{"formula": "non-crystalline Ag0.1Ge0.17Se0.45S0.28", "xc": "r2SCAN+rVV10", "remark": "a learned potential made the glass", "isochoric specific heat capacity from harmonic phonons at 100 K [kJ/(kg K)]": 0.238, "isochoric specific heat capacity from harmonic phonons at 150 K [kJ/(kg K)]": 0.289, "isochoric specific heat capacity from harmonic phonons at 200 K [kJ/(kg K)]": 0.317, "isochoric specific heat capacity from harmonic phonons at 250 K [kJ/(kg K)]": 0.333, "isochoric specific heat capacity from harmonic phonons at 300 K [kJ/(kg K)]": 0.343, "isochoric specific heat capacity from harmonic phonons at 400 K [kJ/(kg K)]": 0.353}
{"formula": "BiBaO2Cl", "sg": "Cmcm", "xc": "r2SCAN", "G-modulus [GPa]": 20.9, "Young modulus [GPa]": 53.8, "Poisson's ratio ν": 0.29, "density [g/cm^3]": 6.22, "bulk modulus B [GPa]": 38.9, "A^U": 1.2}
{"formula": "Cu2MgBaSi2", "sg": "P-3m1", "xc": "r2SCAN", "Vzz at the Ba nucleus [×10²¹ V/m²]": -7.62, "Ba quadrupolar asymmetry parameter ηQ": 0.00, "magnitude of e²qQ/h at the Ba site [MHz]": 43.5, "max. NQR freq. (Ba) [MHz]": 21.7, "Vzz at the Mg nucleus [×10²¹ V/m²]": 0.53, "Mg quadrupolar asymmetry parameter ηQ": 0.00}
{"formula": "In2Au3Pd2Ni2", "sg": "P1", "case": "Cm site ordering", "xc": "vdW-DF", "DOS near EF (about ±0.4 eV) [states/eV per atom]": 0.563}
{"formula": "Ga6AgMg", "sg": "Cmmm", "xc": "r2SCAN", "ħω_p (intraband, unscreened) [eV]": 8.70, "minimum principal-axis bare plasma energy ħω_p,min [eV]": 8.51, "energy of the lowest-lying plasmon [eV]": 13.03, "plasmonic quality factor −ε1/ε2 at 633 nm": 2.4, "opaque-surface solar absorptance α_sol [%]": 11, "visible light transmittance of a 10 nm film [%]": 12}
{"formula": "germanium nitride", "sg": "I-43d", "xc": "HSE06 with spin-orbit coupling where it matters, at 300 K", "HSE06 electron DOS mass [m_0]": 0.24}
{"formula": "VNa6F12", "sg": "P-1", "xc": "r2SCAN shifted to the HSE06 gap", "static refractive index n(0)": 1.58, "ε∞": 2.49, "index of refraction at 589 nm": 1.73, "zero-frequency electronic birefringence Δn(0)": 0.285, "birefringence Δn at 589 nm": 0.573, "direct absorption onset at α = 1 μm⁻¹ [eV]": 2.48}
{"formula": "LaNiRhGaP", "sg": "P4/nmm", "xc": "r2SCAN", "Ni–P nearest-neighbor distance [angstrom]": 2.35, "Rh–P nearest-neighbor distance [angstrom]": 2.42, "Rh–Ga nearest-neighbor distance [angstrom]": 2.53, "La–Ni nearest-neighbor distance [angstrom]": 3.11}